Computed values

Crystal & Case & Method & Result \\
\hline
cubic zinc telluride & positive charge carriers (holes) & PBEsol on HSE06 bands+SOC & drift mobility μ$_d$ at T = 300 K 170 cm2/V·s; weighted mobility (T = 300 K) 100 cm2/V·s; diffusivity D (T = 300 K) 4.4 cm²/s; momentum relaxation time at 300 K 45 fs; percentage of resistivity due to acoustic-phonon scattering, rounded to the nearest 5 percent 10; m*$_{cond}$(300 K) 0.47 m₀ \\
2H-molybdenum ditelluride & positive charge carriers (holes) & PBEsol on HSE06 bands+SOC & carrier drift mobility in the a direction at 300 K 140 cm2/V·s; carrier drift mobility in the c direction at 300 K 40 cm2/V·s \\